At the r2SCAN with HSE06 band edges level, a Si interstitial defect in HfO2 (Pca2_1) (at the allowed chemical potentials that minimize its formation energy) shows a defect formation energy E^f for a mid-gap Fermi level of 2.50 eV.

According to r2SCAN with HSE06 band edges, a Cu self-interstitial in Cu2O (Pn-3m) (at the allowed chemical potentials that minimize its formation energy) has a defect formation energy E^f for a mid-gap Fermi level of 1.92 eV.

According to r2SCAN with HSE06 band edges, a H interstitial defect in Li5AlO4 (Pbca) (at the allowed chemical potentials that minimize its formation energy) has a defect formation energy E^f for a mid-gap Fermi level of 1.46 eV.

At the r2SCAN with HSE06 band edges level, a F atom occupying a Se lattice site in Cu2CdGeSe2S2 (Fmm2) (at the allowed chemical potentials that minimize its formation energy) shows a defect formation energy E^f for a mid-gap Fermi level of 1.17 eV.

At the r2SCAN+rVV10 with HSE06 band edges level, Li on Ca's site in LiCaYBr6 (P-31c) (in the growth that favours it most) (remark: further charges may be stable) shows a defect formation energy E^f for a mid-gap Fermi level of 0.15 eV.

According to r2SCAN with HSE06 band edges, a H interstitial defect in Lu(SeO3)F (P2_1/m) (at the allowed chemical potentials that minimize its formation energy) has a defect formation energy E^f for a mid-gap Fermi level of 1.33 eV.

At the r2SCAN+rVV10 with HSE06 band edges level, an O atom occupying a Sb lattice site in CdGaSbSe (R3m) (at the allowed chemical potentials that minimize its formation energy) shows a defect formation energy E^f for a mid-gap Fermi level of 2.60 eV.

According to r2SCAN with HSE06 band edges, interstitial Cu in Mg2PN3 (Cmc21) (in the growth that favours it most) has a defect formation energy E^f for a mid-gap Fermi level of 4.94 eV.